Computed values

When Ac(OH)Br2 (P2_1/m) is calculated with r²SCAN+rVV10, the electron effective mass me* at 22° from a is 0.57 m_0, the electron effective mass along b is 0.68 m_0 and the me* along [101] is 0.70 m_0.